Computed values

Formula; Space group; Functional; Remark; Result
AlLu3O6; R-3, #148; HSE06; -; cell volume (hexagonal axes, Z = 6) 745.8 Å³
FeMn3Pt4; P4/mmm, #123; HISS; not the ground state; "cell volume 121.1 Å³; number of formula units Z 1"
CuMnO2; P-1; SevenNet-0 (machine-learned potential); -; cell volume (Z = 1) 48.63 Å³
AlCSc2Zr; P4/mmm, #123; r²SCAN; -; cell volume (5 atoms) 91.31 Å³
Ag2Al3La; P6/mmm, #191; r²SCAN; -; "cell volume 119.1 Å³; number of formula units Z 1"
tetragonal cerium dicarbide; I4/mmm, #139; r2SCAN+D4; -; "cell volume (6 atoms) 88.64 Å³; volume per atom 14.77 Å³"
Pt4Cu; I4/mmm; HSE12; -; cell volume (10 atoms) 144.9 Å³
titanium trialuminide; Pmmm, #47; LDA; -; "cell volume 62.19 Å³; number of atoms in the cell 4"